First-principles data

According to MACE-MPA-0 (machine-learned potential), CoNi2Zn (space group R-3m) has a unit cell volume (hexagonal axes, Z = 3) of 139.0 Å³. At the r2SCAN meta-GGA level, Ba3ZnGe3 (space group C2/m) shows a unit cell volume of 833.8 Å³ and a number of formula units Z of 4. At the r2SCAN meta-GGA level, CuScSi (space group P-62m) shows a unit cell volume (Z = 3) of 138.8 Å³ and a volume per atom of 15.42 Å³. At the r²SCAN+D3 level, yttrium amide (space group P63) shows a unit cell volume of 636.0 Å³ and a number of formula units Z of 6. According to r²SCAN+rVV10, Sc4SeTe5 (space group C2/m) has a unit cell volume of 569.2 Å³ and a number of formula units Z of 2. According to r2SCAN meta-GGA, Zn2MgAl2 (space group I4/mmm) has a unit cell volume (Z = 2) of 175.2 Å³ and a volume per atom of 17.52 Å³. At the PET-MAD-S 1.6 (machine-learned potential) level, HgPb2Te4Zn (space group Cmmm) shows a unit cell volume of 514.2 Å³, a number of formula units Z of 2 and a volume per atom of 32.14 Å³. According to r²SCAN+rVV10, HgMg2Te5Zn2 (space group Imm2) has a unit cell volume (20 atoms) of 628.6 Å³.